Q: What does HSE06 give for a random substitutional alloy of Zr0.9Ti0.1S3 in P2_1/m?
A: The calculated fundamental gap including spin–orbit effects is 1.90 eV, the calculated direct band gap is 1.94 eV and the calculated band-gap bowing is 0.12 eV.

Q: What does r2SCAN give for rhombohedral Zn3BeS4 in R3m?
A: The average on-site IFC (Zn) is 124 N/m, the average on-site IFC (Be) is 99 N/m and the average on-site IFC (S) is 166 N/m.

Task: estimate the r2SCAN result for the (100) facet of kyawthuite (BiSbO4).
Answer: surface ionization energy 5.63 eV

Task: estimate the HSEsol result for BaGa2Ge2O8 in P21/c.
Answer: static dielectric constant ε_0 7.1
Experimentally, BaGa2Ge2O8 (P21/c) has a static permittivity of 7 (P21/a, ceramic, at ~13 GHz, 98% dense).

Task: estimate the r2SCAN result for hexagonal W2N in P6_3/mmc.
Answer: relative change in cell parameter a (%) for a relative volume change of 1% 0.35 and percent change in lattice parameter c per 1% change in volume 0.31

Q: What does r2SCAN give for tetragonal Cu12Au3Zn in P4/mmm?
A: The Cu 3d orbital occupancy per atom is 9.8, the occupied Cu 3d band centre relative to E_F is -2.87 eV, the Au 5d orbital occupancy per atom is 9.7, the occupied Au 5d band centre relative to E_F is -5.26 eV, the Zn 3d orbital occupancy per atom is 10 and the occupied Zn 3d band centre relative to E_F is -7.71 eV.

Q: What does r2SCAN+rVV10 give for the (01-15) facet of rhombohedral P2Te2S in R-3m (remark: perhaps lowered by a distortion)?
A: The E_surf is 0.21 J/m².

Q: What does r2SCAN give for rhombohedral Mg2PtCu3 in R-3m?
A: The Cu quadrupolar coupling magnitude is 43.6 MHz and the max. NQR freq. (Cu) is 22.0 MHz.